First-principles data

r2SCAN+rVV10 gives simple cubic Bi a unit cell volume (1 atom) of 33.81 Å³.

r2SCAN+U predicts that Mn3Cu2O8 (C2/m, monoclinic) has a unit cell volume of 261.8 Å³, a number of formula units Z of 2 and a volume per atom of 10.07 Å³.

r2SCAN+rVV10 gives AgLaTeS (R-3m, rhombohedral) a unit cell volume (hexagonal axes, Z = 6) of 665.5 Å³ and a volume per atom of 27.73 Å³.

r2SCAN+rVV10 predicts that CsIrO4 (Ima2) has a unit cell volume (Z = 4) of 452.9 Å³.

PET-OMat-S (machine-learned potential) gives hexagonal Li3P a unit cell volume (8 atoms) of 116.9 Å³ and a volume per atom of 14.61 Å³.

r²SCAN predicts that Hf2PbBaO6 (P4/mmm, tetragonal) has a unit cell volume of 143.4 Å³ and a number of formula units Z of 1.

r2SCAN+U gives CrScCu2O4 (P-3m1, trigonal) a unit cell volume of 94.72 Å³ and a number of formula units Z of 1.

r²SCAN gives Rh2MnIn (Fm-3m) a unit cell volume of 244.3 Å³ and a number of atoms in the cell of 16.

PET-OMAD-S (machine-learned potential) predicts that Sn4SSe3 (R-3m, rhombohedral) has a unit cell volume (hexagonal axes) of 614.5 Å³ and a number of formula units Z of 3.

r2SCAN+rVV10 gives TlH2SI (Pmma) a unit cell volume of 286.1 Å³ and a number of formula units Z of 2.

r²SCAN predicts that Cd3HgS2Se2 (R3m) has a unit cell volume (hexagonal axes) of 655.8 Å³, a number of formula units Z of 3 and a volume per atom of 27.33 Å³.

HISS predicts that Au4Pd6LaSr (Immm, orthorhombic) has a unit cell volume (Z = 2) of 473.0 Å³.

PBE predicts that NaCu7O4 (C2/m) has a unit cell volume of 339.2 Å³ and a number of formula units Z of 2.

PET-OMat-S+D3(BJ) (machine-learned potential) gives C6H7FO3 (P1) a unit cell volume (Z = 1) of 142.6 Å³.

PBEsol gives CoPd3 (P6_3/mmc, hexagonal) a unit cell volume of 109.9 Å³ and a number of formula units Z of 2.

r²SCAN gives Bi3NiZr3Hf2 (P6_3/mcm, hexagonal) a unit cell volume (Z = 2) of 387.9 Å³ and a volume per atom of 21.55 Å³.

PET-OMAD-S (machine-learned potential) predicts that Al (Fm-3m, cubic) has a unit cell volume of 64.72 Å³, a number of atoms in the cell of 4 and a volume per atom of 16.18 Å³.

r²SCAN predicts that Sr2YAg5S6 (C2/m) has a unit cell volume of 619.6 Å³ and a number of atoms in the cell of 28.

PBE gives Rh7Lu4Ge6 (Im-3m, cubic) a unit cell volume (Z = 2) of 576.0 Å³.

PET-OMAD-S (machine-learned potential) predicts that PbCdTi2 (I4/mmm, tetragonal) has a unit cell volume (Z = 8) of 604.8 Å³.

r2SCAN+U gives Ba4Mn3PoP8O32 (C2/m, monoclinic) a unit cell volume of 1321 Å³, a number of atoms in the cell of 96 and a volume per atom of 13.76 Å³.

PBE predicts that OsLaP (P4/nmm, tetragonal) has a unit cell volume of 134.5 Å³ and a number of atoms in the cell of 6.

r2SCANh predicts that BiLaO2Cl2 (Pmma, orthorhombic) has a unit cell volume of 231.6 Å³ and a number of atoms in the cell of 12.

r²SCAN predicts that Zn2Fe (I4_1/amd, tetragonal) has a unit cell volume (Z = 8) of 311.5 Å³.